Compound & Symmetry & Functional & Isochoric specific heat at 298 K [J/(g K)] \\
\hline
HfSeS & No. 11 & r²SCAN+rVV10 & 0.240 \\
1T-tin(IV) sulfide & - & r²SCAN+rVV10 & 0.370 \\